Simulation summary

Formula & Symmetry & Method & ab-plane effective electron mass [m_0] & Electron effective mass m$_e$* along the c direction [m_0] \\
\hline
AgMgAcP$_2$ & P3m1, trigonal & r²SCAN & 0.51 & 1.1 \\